## AsTeS2 (space group P1)
r2SCAN with spin–orbit coupling results
remark: The undoped crystal's own electrons and holes change the coefficient by 10 μV/K or more up to 10¹⁸ per cm³ at 900 K, and the second set's often at heavier doping and lower temperature too. Those values hang on the gap, and on giving electrons and holes the same relaxation time. r2SCAN usually makes a gap too narrow. HSE06 gives these bands a gap of 1.45 eV
intrinsic S at 600 K: -307 uV/K
intrinsic S at 900 K: -260 uV/K

## Cu3PSe4 (space group I-42m)
r2SCAN with spin–orbit coupling results
remark: The undoped crystal's own electrons and holes change the coefficient by 10 μV/K or more up to 10¹⁸ per cm³ at 300 K, up to 10¹⁹ at 600 K and up to 10²⁰ at 900 K, and the second set's often at heavier doping and lower temperature too. Those values, of which some even have their sign reversed, hang on the gap, and on giving electrons and holes the same relaxation time. r2SCAN usually makes a gap too narrow. HSE06 gives these bands a gap of 0.89 eV
intrinsic S at 300 K: -138 uV/K
intrinsic S at 600 K: -37 uV/K
intrinsic S at 900 K: -2 uV/K

## Bi2Ge3S6 (space group R3m)
HSE06 with spin–orbit coupling results
undoped thermopower at 300 K with ∇T along a: -16 uV/K
undoped thermopower at 600 K with ∇T along a: -21 uV/K
undoped thermopower at 900 K with ∇T along a: -24 uV/K

## ordered Bi2Te2.5Se0.5 (space group C2/m)
r2SCAN with spin–orbit coupling results
remark: The undoped crystal's own electrons and holes change the coefficient by 10 μV/K or more up to 10²¹ per cm³ at 300 K, up to 10²¹ at 600 K and up to 10²¹ at 900 K, and the second set's often at heavier doping and lower temperature too. Those values, of which some even have their sign reversed, hang on the overlap, and on giving electrons and holes the same relaxation time. r2SCAN can close a real gap. HSE06 gives these bands no gap
Seebeck coefficient S of the undoped material at 300 K along the principal axis of lowest conductivity: 49 uV/K
Seebeck coefficient S of the undoped material at 600 K along the principal axis of lowest conductivity: 76 uV/K
Seebeck coefficient S of the undoped material at 900 K along the principal axis of lowest conductivity: 66 uV/K

## CdZnTe2 (space group I-42d)
HSE06 with spin–orbit coupling results
undoped thermopower at 900 K with ∇T along a: -560 uV/K
intrinsic Scc(900 K): -553 uV/K

## RbBiSiS4 (space group P21/c)
r2SCAN with spin–orbit coupling results
intrinsic S at 900 K: -389 uV/K

## ordered Hg0.5Zn0.5Te (space group Cm)
r2SCAN with spin–orbit coupling results
remark: The undoped crystal's own electrons and holes change the coefficient by 10 μV/K or more up to 10¹⁸ per cm³ at 600 K and up to 10¹⁹ at 900 K, and the second set's often at heavier doping and lower temperature too. Those values, of which some even have their sign reversed, hang on the gap, and on giving electrons and holes the same relaxation time. r2SCAN usually makes a gap too narrow. HSE06 gives these bands a gap of 0.72 eV
intrinsic S at 300 K: -419 uV/K
intrinsic S at 600 K: -218 uV/K
intrinsic S at 900 K: -148 uV/K

## SnSiP3 (space group Pnma)
HSE06 with spin–orbit coupling results
intrinsic S at 300 K: 0 uV/K
intrinsic S at 600 K: 0 uV/K
intrinsic S at 900 K: -2 uV/K

## Ag3SbSe2S2 (space group C2)
r2SCAN with spin–orbit coupling results
remark: The undoped crystal's own electrons and holes change the coefficient by 10 μV/K or more up to 10¹⁸ per cm³ at 600 K and up to 10¹⁹ at 900 K, and the second set's often at heavier doping and lower temperature too. Those values, of which some even have their sign reversed, hang on the gap, and on giving electrons and holes the same relaxation time. r2SCAN usually makes a gap too narrow. HSE06 gives these bands a gap of 1.07 eV
Seebeck coefficient S of the undoped material at 300 K along the principal axis of lowest conductivity: -800 uV/K
Seebeck coefficient S of the undoped material at 600 K along the principal axis of lowest conductivity: -411 uV/K
Seebeck coefficient S of the undoped material at 900 K along the principal axis of lowest conductivity: -282 uV/K

## half-Heusler NbRuSb
r2SCAN with spin–orbit coupling results
remark: The undoped crystal's own electrons and holes change the coefficient by 10 μV/K or more up to 10¹⁸ per cm³ at 600 K and up to 10¹⁹ at 900 K, and the second set's often at heavier doping and lower temperature too. Those values, of which some even have their sign reversed, hang on the gap, and on giving electrons and holes the same relaxation time. HSE06 gives these bands a gap of 1.00 eV
intrinsic S at 300 K: -365 uV/K
intrinsic S at 600 K: -159 uV/K
intrinsic S at 900 K: -97 uV/K

## Bi2O2S (space group I4/mmm)
r2SCAN with spin–orbit coupling results
remark: The undoped crystal's own electrons and holes change the coefficient by 10 μV/K or more up to 10¹⁹ per cm³ at 900 K, and the second set's often at heavier doping and lower temperature too. Those values hang on the gap, and on giving electrons and holes the same relaxation time. r2SCAN usually makes a gap too narrow. HSE06 gives these bands a gap of 1.27 eV
intrinsic S at 600 K: -351 uV/K
intrinsic S at 900 K: -210 uV/K

## La3Ta2N5Se2 (space group I4/mmm)
r2SCAN with spin–orbit coupling results
remark: The undoped crystal's own electrons and holes change the coefficient by 10 μV/K or more up to 10¹⁹ per cm³ at 600 K and up to 10²⁰ at 900 K, and the second set's often at heavier doping and lower temperature too. Those values, of which some even have their sign reversed, hang on the gap, and on giving electrons and holes the same relaxation time. r2SCAN usually makes a gap too narrow. HSE06 gives these bands a gap of 0.72 eV
undoped thermopower at 300 K with ∇T along a: -227 uV/K
undoped thermopower at 600 K with ∇T along a: -156 uV/K
undoped thermopower at 900 K with ∇T along a: -110 uV/K
intrinsic Scc(300 K): 772 uV/K
intrinsic Scc(600 K): 556 uV/K
intrinsic Scc(900 K): 435 uV/K

## Ag3Sc3ZrS8 (space group R-3m)
r2SCAN with spin–orbit coupling results
undoped thermopower at 900 K with ∇T along a: 102 uV/K
intrinsic Scc(900 K): 732 uV/K

## CaSn2S3 (space group I4/mmm)
r2SCAN with spin–orbit coupling results
remark: The undoped crystal's own electrons and holes change the coefficient by 10 μV/K or more up to 10¹⁹ per cm³ at 600 K and up to 10¹⁹ at 900 K, and the second set's often at heavier doping and lower temperature too. Those values hang on the gap, and on giving electrons and holes the same relaxation time. r2SCAN usually makes a gap too narrow. HSE06 gives these bands a gap of 0.47 eV
undoped thermopower at 300 K with ∇T along a: 161 uV/K
undoped thermopower at 600 K with ∇T along a: 92 uV/K
undoped thermopower at 900 K with ∇T along a: 69 uV/K
intrinsic Scc(300 K): 304 uV/K
intrinsic Scc(600 K): 83 uV/K

## ZnTe (space group F-43m)
r2SCAN with spin–orbit coupling results
intrinsic S at 900 K: -515 uV/K

## ErHCl (space group R-3m)
r2SCAN with spin–orbit coupling results
remark: The undoped crystal's own electrons and holes change the coefficient by 10 μV/K or more up to 10²⁰ per cm³ at 300 K, up to 10²⁰ at 600 K and up to 10²¹ at 900 K, and the second set's often at heavier doping and lower temperature too. Those values, of which some even have their sign reversed, hang on the overlap, and on giving electrons and holes the same relaxation time. r2SCAN can close a real gap. In the DFT code and without spin-orbit coupling, HSE06 gives these bands no gap
undoped thermopower at 300 K with ∇T along a: -23 uV/K
undoped thermopower at 600 K with ∇T along a: -32 uV/K
undoped thermopower at 900 K with ∇T along a: -35 uV/K
intrinsic Scc(300 K): -39 uV/K
intrinsic Scc(600 K): -76 uV/K
intrinsic Scc(900 K): -98 uV/K

## Lu2MgGe2 (space group P4/mbm)
HSE06 with spin–orbit coupling results
undoped thermopower at 300 K with ∇T along a: 6 uV/K
undoped thermopower at 600 K with ∇T along a: 11 uV/K
undoped thermopower at 900 K with ∇T along a: 15 uV/K
intrinsic Scc(300 K): 1 uV/K
intrinsic Scc(600 K): 0 uV/K
intrinsic Scc(900 K): -2 uV/K

## Cu2GeTe3 (space group Imm2)
r2SCAN with spin–orbit coupling results
remark: The undoped crystal's own electrons and holes change the coefficient by 10 μV/K or more up to 10²¹ per cm³ at 300 K, up to 10²¹ at 600 K and up to 10²¹ at 900 K, and the second set's often at heavier doping and lower temperature too. Those values, of which some even have their sign reversed, hang on the overlap, and on giving electrons and holes the same relaxation time. r2SCAN can close a real gap
undoped thermopower at 300 K with ∇T along a: -10 uV/K
undoped thermopower at 600 K with ∇T along a: -18 uV/K
undoped thermopower at 900 K with ∇T along a: -23 uV/K
undoped b-axis Seebeck coefficient at 300 K: -7 uV/K
undoped b-axis Seebeck coefficient at 600 K: -9 uV/K
undoped b-axis Seebeck coefficient at 900 K: -2 uV/K

## ordered CdTe0.5Se0.5 (space group R3m)
HSE06 with spin–orbit coupling results
undoped thermopower at 600 K with ∇T along a: -248 uV/K
undoped thermopower at 900 K with ∇T along a: -191 uV/K
intrinsic Scc(600 K): -694 uV/K
intrinsic Scc(900 K): -490 uV/K

## Sr2GaGeP (space group P21/m)
r2SCAN with spin–orbit coupling results
remark: The undoped crystal's own electrons and holes change the coefficient by 10 μV/K or more up to 10¹⁸ per cm³ at 300 K, up to 10¹⁹ at 600 K and up to 10²⁰ at 900 K, and the second set's often at heavier doping and lower temperature too. Those values hang on the gap, and on giving electrons and holes the same relaxation time. r2SCAN usually makes a gap too narrow. HSE06 gives these bands a gap of 0.39 eV
intrinsic S at 300 K: 87 uV/K
intrinsic S at 600 K: 56 uV/K
intrinsic S at 900 K: 44 uV/K